DFT results

HfTa2Mn9 (R-3m) was studied in DFT (r2SCAN), where its volume of the unit cell (hexagonal axes) equals 520.6 Å³, its number of formula units Z equals 3 and its volume per atom equals 14.46 Å³.

Within DFT (r2SCAN), Cu1 O6 Sc3 (P-1, #2) is found to have a volume of the unit cell (10 atoms) of 108.0 Å³.

Within DFT-PBE, Al8 Dy6 Fe7 Ga8 (I4/mmm, #139) is found to have a volume of the unit cell of 977.3 Å³, a number of formula units Z of 2 and a volume per atom of 16.85 Å³.

Within r²SCAN+rVV10, Bi1 Br6 K3 (P21/c, #14) is found to have a volume of the unit cell of 704.0 Å³ and a number of atoms in the cell of 20.